{"compound": "HfF4", "space_group": "P42/m", "method": "DFT-r2SCAN", "S_vib(50 K) [J/(mol K)]": 6.0, "S_vib(100 K) [J/(mol K)]": 25.0, "S_vib(200 K) [J/(mol K)]": 70.0, "S_vib(298 K) [J/(mol K)]": 107.5, "S_vib(600 K) [J/(mol K)]": 185.5, "S_vib(1000 K) [J/(mol K)]": 247.0, "lab value": "HfF4 (monoclinic, C2/c): standard entropy 111 J/(mol K)"}
{"compound": "Mg6Ni2Rh", "space_group": "Immm", "method": "DFT-r2SCAN", "energy above the convex hull [meV per atom]": 41, "atomisation energy per atom [eV/atom]": 2.97, "D(E_F) [per eV per atom]": 0.46, "Sommerfeld parameter γ from the bare DOS at E_F [mJ/(mol K²)]": 9.63, "mass per unit volume [g/cm³]": 3.99}
{"compound": "WPd2Ag", "space_group": "P4/mmm", "method": "PBEsol+DMFT", "γ_el [mJ/(mol K²)]": 5.156}
{"compound": "NiZnGe", "space_group": "F-43m", "method": "DFT-r2SCAN", "energy above the convex hull [meV per atom]": 49, "atomisation energy per atom [eV/atom]": 3.50, "D(E_F) [per eV per atom]": 0.42, "Sommerfeld parameter γ from the bare DOS at E_F [mJ/(mol K²)]": 2.94, "mass per unit volume [g/cm³]": 7.47}
{"compound": "Ta4InC2As", "space_group": "P-6m2", "method": "DFT-r2SCAN", "energy above the convex hull [meV per atom]": 69, "atomisation energy per atom [eV/atom]": 7.09, "D(E_F) [per eV per atom]": 0.39, "Sommerfeld parameter γ from the bare DOS at E_F [mJ/(mol K²)]": 7.36, "mass per unit volume [g/cm³]": 13.05, "formation energy with SOC [eV/atom]": -0.552}
{"compound": "Ti5Ga2Sb2", "space_group": "Cmce", "method": "DFT-r2SCAN", "energy above the convex hull [meV per atom]": 31, "atomisation energy per atom [eV/atom]": 4.36, "D(E_F) [per eV per atom]": 0.67, "Sommerfeld parameter γ from the bare DOS at E_F [mJ/(mol K²)]": 14.31, "mass per unit volume [g/cm³]": 6.31, "formation energy with SOC [eV/atom]": -0.565}
{"compound": "HfTi2MnCo8", "space_group": "R3m", "method": "DFT-r2SCAN", "energy above the convex hull [meV per atom]": 41, "atomisation energy per atom [eV/atom]": 4.97, "D(E_F) [per eV per atom]": 0.79, "Sommerfeld parameter γ from the bare DOS at E_F [mJ/(mol K²)]": 22.2, "mass per unit volume [g/cm³]": 8.76, "formation energy with SOC [eV/atom]": -0.246}
{"compound": "In3Ag2Co2Sb3", "space_group": "P3m1", "system": "at 4 GPa", "method": "PBEsol+DMFT", "γ_el [mJ/(mol K²)]": 15.25}
{"compound": "amorphous GeSbSeS (atomic ratio Ge:Sb:Se:S = 10:25:55:10)", "method": "r2SCAN+rVV10", "remark": "a learned potential made the glass", "phonon entropy S_ph (T = 300 K) [k_B per atom]": 5.04, "E_ZPE [meV per atom]": 26.1}
{"compound": "Mn2Ni2GeSi", "space_group": "Pmc21", "method": "DFT-r2SCAN", "energy above the convex hull [meV per atom]": 10, "atomisation energy per atom [eV/atom]": 4.47, "D(E_F) [per eV per atom]": 0.33, "Sommerfeld parameter γ from the bare DOS at E_F [mJ/(mol K²)]": 4.68, "mass per unit volume [g/cm³]": 7.23}
{"compound": "Cd4BeTe5", "space_group": "I-4", "method": "r2SCAN+rVV10", "S_vib(50 K) [J/(mol K)]": 89, "S_vib(100 K) [J/(mol K)]": 196, "S_vib(200 K) [J/(mol K)]": 340, "S_vib(298 K) [J/(mol K)]": 432, "S_vib(600 K) [J/(mol K)]": 602, "S_vib(1000 K) [J/(mol K)]": 728}
{"compound": "TiAgAl3", "space_group": "P3m1", "system": "at 5 GPa", "method": "PBEsol+DMFT", "γ_el [mJ/(mol K²)]": 8.290}
{"compound": "Ba4Pa3VO12", "space_group": "Im-3m", "method": "DFT-r2SCAN", "energy above the convex hull [meV per atom]": 77, "atomisation energy per atom [eV/atom]": 6.69, "D(E_F) [per eV per atom]": 0.65, "Sommerfeld parameter γ from the bare DOS at E_F [mJ/(mol K²)]": 30.6, "mass per unit volume [g/cm³]": 7.39, "formation energy with SOC [eV/atom]": -3.400}
{"compound": "SrAg8In3", "space_group": "R3m", "method": "DFT-r2SCAN", "energy above the convex hull [meV per atom]": 90, "atomisation energy per atom [eV/atom]": 2.75, "D(E_F) [per eV per atom]": 0.48, "Sommerfeld parameter γ from the bare DOS at E_F [mJ/(mol K²)]": 13.6, "mass per unit volume [g/cm³]": 8.60}
{"compound": "Fe9Se2S6", "space_group": "I4/mmm", "method": "PBEsol+DMFT", "γ_el [mJ/(mol K²)]": 167.69}
{"compound": "Zn2Fe(PO4)2", "space_group": "P-1", "method": "r2SCAN+U", "S_vib(50 K) [J/(mol K)]": 18, "S_vib(100 K) [J/(mol K)]": 65, "S_vib(200 K) [J/(mol K)]": 160, "S_vib(298 K) [J/(mol K)]": 239, "S_vib(600 K) [J/(mol K)]": 417, "S_vib(1000 K) [J/(mol K)]": 569}
{"compound": "IrCo5", "space_group": "P-62m", "system": "shear strain of +3.6% between the [1-100] and [0001] directions", "method": "PBEsol+DMFT", "γ_el [mJ/(mol K²)]": 68.10}
{"compound": "CaCo5", "space_group": "P6/mmm", "system": "shear strain of +3.6% between the [11-20] and [1-100] directions", "method": "PBEsol+DMFT", "γ_el [mJ/(mol K²)]": 117.12}
{"compound": "V2WCo9", "space_group": "R3m", "method": "DFT-r2SCAN", "energy above the convex hull [meV per atom]": 68, "atomisation energy per atom [eV/atom]": 4.97, "D(E_F) [per eV per atom]": 0.59, "Sommerfeld parameter γ from the bare DOS at E_F [mJ/(mol K²)]": 16.6, "mass per unit volume [g/cm³]": 10.27, "formation energy with SOC [eV/atom]": 0.016}
{"compound": "Sc4Co3Zn", "space_group": "P4/mmm", "method": "DFT-r2SCAN", "energy above the convex hull [meV per atom]": 24, "atomisation energy per atom [eV/atom]": 4.29, "D(E_F) [per eV per atom]": 0.56, "Sommerfeld parameter γ from the bare DOS at E_F [mJ/(mol K²)]": 10.48, "mass per unit volume [g/cm³]": 5.33}
{"compound": "Ba2RuZnN", "space_group": "P4/mmm", "method": "PBEsol+DMFT", "γ_el [mJ/(mol K²)]": 6.290}
{"compound": "Y4PtAsTe2", "space_group": "P2/m", "method": "r2SCAN+rVV10", "energy above the convex hull [meV per atom]": 64, "atomisation energy per atom [eV/atom]": 5.51, "D(E_F) [per eV per atom]": 0.58, "Sommerfeld parameter γ from the bare DOS at E_F [mJ/(mol K²)]": 10.96, "mass per unit volume [g/cm³]": 6.80, "formation energy with SOC [eV/atom]": -1.565}
{"compound": "ZrGa2Al", "space_group": "I-4m2", "method": "DFT-r2SCAN", "energy above the convex hull [meV per atom]": 28, "atomisation energy per atom [eV/atom]": 4.27, "D(E_F) [per eV per atom]": 0.27, "Sommerfeld parameter γ from the bare DOS at E_F [mJ/(mol K²)]": 2.52, "mass per unit volume [g/cm³]": 6.20}
{"compound": "AuZnAl4", "space_group": "P4/mmm", "method": "DFT-r2SCAN", "energy above the convex hull [meV per atom]": 3, "atomisation energy per atom [eV/atom]": 3.45, "D(E_F) [per eV per atom]": 0.22, "Sommerfeld parameter γ from the bare DOS at E_F [mJ/(mol K²)]": 3.12, "mass per unit volume [g/cm³]": 5.81, "formation energy with SOC [eV/atom]": -0.262}